Calculated properties

Q: What does r2SCAN with HSE06 band edges give for Ti in an interstitial position in monoclinic HfO2 in P21/c (growth conditions most conducive to defect formation)?
A: The formation energy with Fermi level at valence band top (charge +4) is -9.98 eV, the formation energy with Fermi level at valence band top (charge +3) is -7.70 eV, the formation energy with Fermi level at valence band top (charge +2) is -4.60 eV, the formation energy with Fermi level at valence band top (charge 0) is 4.05 eV, the formation energy with Fermi level at valence band top (charge -1) is 9.00 eV and the formation energy with Fermi level at valence band top (charge -2) is 14.32 eV.

Task: estimate the r2SCAN with HSE06 band edges result for a N vacancy in wurtzite-derived Mg2PN3 (8b lattice site, (x, y, z) = (0.14, 0.2, 0.55), growth limit where this defect forms most easily) (remark: further charges may be stable).
Answer: formation energy with Fermi level at valence band top (charge -3) 16.62 eV